Simulation summary

[r²SCAN] Fe7Rh3PdNi3 (space group P4mm), on the lattice of Fe7Co3PdNi3 (remark: doubtful: it relaxed to a cell whose proportions differ from the given one's by over 8%): net moment = 1.92 μB per atom
[HSE] NaW2O5(AsO4) (space group P212121, #19), hydrogen in an interstitial position (H_{i}) (remark: further charges may be stable): transition level above valence band (+1/0) = 3.20 eV, transition level below conduction band (+1/0) = 0.02 eV
[r²SCAN] YZrRh (space group Pmmn, #59): plasma frequency = 3.44 eV, rms Fermi velocity = 3.69 ×10⁵ m/s, resistivity times mean free path = 16.7 ×10⁻¹⁶ Ω m², lowest plasma frequency = 1.64 eV, highest plasma frequency = 4.17 eV, resistivity times mean free path along best axis = 12.3 ×10⁻¹⁶ Ω m²
[r2SCAN+rVV10] BaMgBiH (space group P3m1, #156): field gradient Vzz (H) = 0.26 ×10²¹ V/m², field gradient's asymmetry (H) = 0.00, quadrupole coupling size (H) = 0.018 MHz, highest NQR line (H) = 0.013 MHz